Calculated properties

1. Ca5VP4 (space group C2/m): r2SCAN meta-GGA unit-cell volume (80 atoms) 1982 Å³, volume per atom 24.78 Å³
2. ordered InP0.5Sb0.5 (space group No. 156): PET-OMAD-S (machine-learned potential) unit cell volume 119.0 Å³, number of atoms in the cell 4, volume per atom 29.75 Å³
3. CaZn15V16O48 (space group No. 1): HSE06 hybrid DFT unit cell volume (Z = 1) 871.2 Å³
4. cubic perovskite BaMoO3: LAK cell volume V 68.32 Å³, number of formula units Z 1
5. Ni2AuSn2 (space group No. 156): HSE12 cell volume V 83.29 Å³, number of atoms in the cell 5
6. In2Ga2AlSb5 (space group No. 20): r2SCAN meta-GGA cell volume V (40 atoms) 1258 Å³
7. Na2NiTe2 (space group Cmc21): r2SCAN meta-GGA cell volume V 525.0 Å³, number of atoms in the cell 20, volume per atom 26.25 Å³
8. NaSr4B3N6 (space group No. 229): HISS volume of the unit cell (Z = 2) 424.4 Å³, volume per atom 15.16 Å³
9. LiSbTiSnO6 (space group No. 146): LDA+U conventional cell volume (hexagonal axes) 346.3 Å³, number of atoms in the cell 30
10. Au3Bi (space group No. 59): r2SCAN meta-GGA unit cell volume (8 atoms) 168.1 Å³
11. Ag2HgGeS2Se2 (space group No. 42): HSE06 hybrid DFT cell volume V 800.0 Å³, number of formula units Z 4, volume per atom 25.00 Å³
12. RbCuTiN2 (space group P-4m2): DFT (PBEsol) unit cell volume 81.87 Å³, number of formula units Z 1
13. SrCd2Si2 (space group No. 139): DFT-LDA unit cell volume (10 atoms) 210.8 Å³
14. β-Ge3N4 (space group No. 176): revPBE+D3(BJ) unit cell volume (Z = 2) 174.7 Å³
15. Pb4Zr3TiO12 (space group No. 107): r2SCAN meta-GGA volume of the unit cell 568.4 Å³, number of atoms in the cell 40
16. SnSiGe2 (space group No. 8): DFT (PBE) cell volume V 206.4 Å³, number of formula units Z 2